Simulation summary

- GdPS4 [I41/acd], at 600 K: DFT-r2SCAN cutoff frequency for 50% of the phonon heat transport in 100 nm grains 36 cm⁻¹, cutoff frequency for 90% of the phonon heat transport in 100 nm grains 74 cm⁻¹
- Cd5S4Se [R3m]: B3LYP lowest zone-centre optic mode frequency (negative when imaginary) 29.47 cm⁻¹
- Ce2Cu2As3O [P4/nmm]: DFT-r2SCAN E_f -1.5 eV/atom
- orthorhombic BiSbSe3 [Pnma], interstitial Bi: r2SCAN+rVV10 with HSE06 band edges (remark: further charges may be stable) zero-phonon line for electron capture in charge state +2 0.72 eV, photoluminescence peak energy for radiative recombination of a conduction-band electron with the defect in charge state +2 0.40 eV, emission linewidth at room temperature for electron capture by the +2 charge state 0.31 eV